First-principles data

Compound, Space group, Case, Theory, Cubic forces at classical thermal displacements percent of harmonic, Four phonon percent of heat carrying phonons scattering, Tunnelling percent of conductivity
B1 F3 O1 Sr1, "P2₁/c, no. 14", temp. 600 K, DFT-r2SCAN, 19, 22, 37